Simulation summary

Crystal & Symmetry & Method & Result \\
\hline
hexagonal La$_2$ZnAgGe$_2$ & P$\bar{6}$m2 & DFT (PBEsol) & unit cell volume 136.9 Å³; number of atoms in the cell 6 \\
tetragonal Cr$_2$Si & I4/mmm & DFT (r2SCAN) & unit cell volume 70.26 Å³; number of formula units Z 2 \\
orthorhombic Ga$_4$BAs$_2$Sb$_3$ & Imm2 & DFT (r2SCAN) & unit cell volume (20 atoms) 479.7 Å³ \\
tetragonal Mg$_3$MnAu$_4$ & P4/mmm & DFT (r2SCAN) & unit cell volume (8 atoms) 138.0 Å³ \\